DFT (r2SCAN) gives Pd₂SrGeP (I4mm) (remark: metallic, and in good metals electrons carry most of the heat) an electronic thermal conductivity LσT at 300 K (Wiedemann–Franz) of 26 W/m·K, a ratio of bulk to shear moduli (K/G) of 2.20, a longitudinal wave speed cL of 4.71 km/s, a transverse sound velocity of 2.50 km/s, a vm of 2.80 km/s, a characteristic Debye temperature Θ of 314 K and a minimum lattice thermal conductivity κ_min of 0.77 W/m·K.
DFT (r2SCAN) gives eta-Sn₄Au (Ccce) (remark: metallic, and in good metals electrons carry most of the heat) an electronic thermal conductivity LσT at 300 K (Wiedemann–Franz) of 23 W/m·K and a minimum lattice thermal conductivity κ_min of 0.35 W/m·K.
DFT (r2SCAN) predicts that the zirconium niobium carbide ZrNb₃C₄ (R3̄m) (remark: metallic, and in good metals electrons carry most of the heat) has an electronic thermal conductivity LσT at 300 K (Wiedemann–Franz) of 21 W/m·K, a ratio of bulk to shear moduli (K/G) of 1.42, a longitudinal wave speed cL of 8.71 km/s, a transverse sound velocity of 5.25 km/s, a vm of 5.81 km/s, a characteristic Debye temperature Θ of 762 K and a minimum lattice thermal conductivity κ_min of 2.1 W/m·K.
DFT (r2SCAN) gives RuN2 (Pnnm) (at 300 K) (remark: metallic, and in good metals electrons carry most of the heat; the lattice part leaves out scattering by electrons, so may be too high) an electronic thermal conductivity LσT at 300 K (Wiedemann–Franz) of 23 W/m·K, a phonon thermal conductivity (κph) of 30 W/m·K, a lattice thermal conductivity κ_pure of isotopically pure material of 33 W/m·K, a κph with boundary scattering for 100 nm grains of 18 W/m·K, a phonon thermal diffusivity Dph of 9.8 mm²/s, a heat capacity at constant volume (Cv) of 3.07 MJ/(m³ K) and an anharmonic phonon linewidth as a percentage of phonon frequency (weighted by heat capacity) of 1.3.